{"formula": "melt-quenched amorphous Si0.79Zr0.16Al0.05OxNy (N/(N+O) = 0.46)", "xc": "r²SCAN+rVV10", "remark": "a learned potential made the glass", "density [g/cm³]": 3.220, "Young's modulus [GPa]": 156.142, "mean coordination of the cations": 4.289, "mean bond length [Å]": 1.793, "formation energy [eV/atom]": -2.116}
{"formula": "calciotantite (CaTa4O11)", "case": "at 600 K", "xc": "r²SCAN", "median free path (heat carriers) [nm]": 10, "median speed (heat carriers) [km/s]": 2.8, "median lifetime (heat carriers) [ps]": 2.4}
{"formula": "Gd3 N1 O1 S2", "sg": "C2/m, no. 12", "xc": "HSE06", "theoretical band gap [eV]": 3.0}
{"formula": "Co14 Fe1 Ir1", "sg": "Amm2, no. 38", "xc": "r²SCAN+SOC", "spin magnetisation [T]": 1.89}
{"formula": "Al2 Ba1", "sg": "Fd-3m, no. 227", "xc": "r²SCAN", "resistivity rise at 300 K [% per K]": 0.36, "resistivity at 77 K [μΩ cm]": 5.4, "resistivity of 8nm wire along best of three axes at 300 K [μΩ cm]": 50, "current weighted mean free path at 300 K [nm]": 5.2, "Drude lifetime at 300 K [fs]": 6.3, "electronic thermal conductivity by Wiedemann Franz at 300 K [W/(m K)]": 23}
{"formula": "C1 La1 N2 O2 Y1", "sg": "P3m1, no. 156", "xc": "vdW-DF-cx", "lowest optical phonon at the zone centre (negative if imaginary) [cm⁻¹]": 101.9}
{"formula": "Cu3 Ni2 Y2", "sg": "C2/m, no. 12", "xc": "r²SCAN", "interband ε2 (3 eV)": 11, "interband ε2 (5 eV)": 5.9}
{"formula": "F8 Ga1 Hg1 Na2", "sg": "Cmmm, no. 65", "xc": "r²SCAN", "volume [Å³/atom]": 14}